DFT results

| Formula | Space group | System | experiment | Theory | Remark | Result |
|---|---|---|---|---|---|---|
| KTiCl3 | P63/mmc | - | - | r2SCAN+rVV10 | - | max. atomic moment 1.32 μB; net magnetization 0.00 T |
| Na2TiO3 | C2/c | - | Na2TiO3 (phase not stated): formation enthalpy -1551.6 kJ/mol (298.15 K) | hybrid DFT (HSE06) | - | enthalpy of formation -2.50 eV/atom |
| LaNi2B2C | I4/mmm | - | - | DFT (PBEsol) | - | V/N 11.4 Å^3/atom |
| antifluorite Rh2As | - | - | - | DFT (r2SCAN) | - | shear modulus 80 GPa; elastic modulus 212 GPa |
| rhombohedral BaTiO3 | R3m | at 7.5 GPa | - | DFT (PBEsol) | doubtful | d_min(Ti–first shell) 1.918 Å |
| BiSb3O2S4 | - | sheet | - | DFT (r2SCAN) | - | mixing energy relative to isostructural Sb2OS2 and Bi2OS2 sheets 26.01 meV atom⁻¹ |
| zinc-blende BAs | - | - | - | DFT (r2SCAN) | - | hole effective mass mh* harmonically averaged over directions 0.217 m0 |
| Au2Pb | Fd-3m | - | a = 7.93 Å (cF24) | DFT (r2SCAN) | - | lattice parameter a 8.051 Å; density ρ 15.30 g cm⁻³; mean NN distance 3.010 Å; average nearest-neighbor distance around Pb (CN = 16) 3.375 Å |